Si3Ge (110) [P-4m2] [diamond structure (100)] grown on BiI3 (0001) [R-3] by r2SCAN+rVV10 -> minimum interfacial distance 2.53 Å, interface dipole potential -0.24 eV